Calculated properties

Formula & Symmetry & Functional & Remark & Result \\
\hline
orthorhombic Sc2RhSn6 & Cmmm & r²SCAN & - & total magnetic moment per formula unit 0.00 μB \\
B-V2O5 & C2/c & r2SCAN+U & - & total spin moment per formula unit 0.00 μB \\
orthorhombic KMgInSb2 & Pmc2_1 & r2SCAN+rVV10 & - & total magnetic moment 0.00 μB per formula unit \\
tetragonal CaPt5In2 & I4/mmm & r²SCAN & - & total magnetic moment per formula unit 0.00 Bohr magnetons \\
tetragonal KPt4Ge2 & P4_2/mnm & r²SCAN & - & total spin moment 0.00 μB/formula unit \\
orthorhombic Cu5CoPd3Pt & Pmm2 & r²SCAN & another spin order may be lower & total spin moment per formula unit 2.17 μB \\
La5YIr3 & Cm & r²SCAN & - & magnetic moment 0.00 μB per formula unit \\
monoclinic NaFePtO4 & P2/m & r2SCAN+U & - & magnetic moment 0.00 μB per formula unit \\
monoclinic Ca2NdNbO6 & Pc & HSE06 & 4f moments left out & total spin moment 0.00 μB per formula unit \\
LaP7 & P21/c & r2SCAN+rVV10 & - & net magnetic moment 0.00 μB per formula unit \\
SnVS4 & P-3m1 & rVV10 & another spin order may be lower & magnetic moment 1.00 μB/formula unit \\
tetragonal BaOs2B2 & I4/mmm & r²SCAN & - & total spin moment 0.00 μB per formula unit \\
monoclinic InTiO3 & C2/m & r2SCAN+U & - & magnetic moment 0.00 μB/formula unit \\
hexagonal Zr2VMn3 & P6_3/mmc & r²SCAN & - & total magnetic moment per formula unit 4.04 Bohr magnetons \\
orthorhombic Ca3Mn2O7 & Cmcm & PBEsol & other calculations of this phase find no net moment & total magnetic moment per formula unit 6.0 μB \\
Li2Mg2O3 & R-3m & r²SCAN & - & total magnetic moment per formula unit 0.00 Bohr magnetons \\
orthorhombic RbAgUTeS2 & Cmcm & r2SCAN+rVV10 & the magnetic order is undecided & total magnetic moment per formula unit 2.00 Bohr magnetons \\
Y2O2Se & P-3m1 & HSE06 & - & total spin moment 0.00 μB/formula unit \\
orthorhombic CaPdAl & Pbcm & r²SCAN & - & magnetic moment 0.00 μB per formula unit \\
orthorhombic Mg4BeSi10O25 & Cmme & LDA & - & total spin moment 0.00 μB/formula unit \\
monoclinic Sc5Co & C2/m & r²SCAN & - & net magnetic moment 0.00 μB per formula unit \\
orthorhombic BaCu2AlS4 & I222 & r²SCAN & - & magnetic moment 0.00 μB per formula unit \\
triclinic Ba2PuPoO6 & P-1 & r2SCAN+U & - & magnetic moment 4.0 μB/formula unit \\
CaMn2Bi2 & P21/m & PBEsol+SOC & not the ground state & total spin moment 6.76 μB/formula unit \\
D03 Fe3Ni & - & LDA & - & magnetic moment per formula unit 8.38 μB \\
rhombohedral TaSe & R-3m & vdW-DF-cx & - & total spin moment per formula unit 0.00 μB \\
monoclinic Pt4CuAl & Cm & r²SCAN & - & magnetic moment 0.00 μB/formula unit \\
tetragonal Fe3Te & P4/nmm & PBEsol & the magnetic order is undecided & magnetic moment per formula unit 0.00 μB \\
rhombohedral TlAsO3 & R-3 & vdW-DF3-opt2 & - & net magnetic moment 0.00 μB per formula unit \\
triclinic TlCdFe2Br8 & P1 & r2SCAN+U+rVV10 & - & total magnetic moment per formula unit 0.00 Bohr magnetons \\
tetragonal UP2S6 & P4_2/m & r2SCAN+rVV10 & - & net moment 2.00 μB/formula unit \\
tetragonal Ca2MgSi2 & P4/mbm & r²SCAN & - & magnetic moment per formula unit 0.52 μB \\